First-principles data

Formula  Space group  Method  Remark  M_tot [μB per formula unit]
AgSmO2  R-3m  PBEsol  other calculations of this phase find no net moment  5.0
ZnAs2  I4_122  r2SCAN  -  0.00
B1 CdTe  -  HSE06  -  0.00
Co16Al15B  P-1  r2SCAN  -  0.00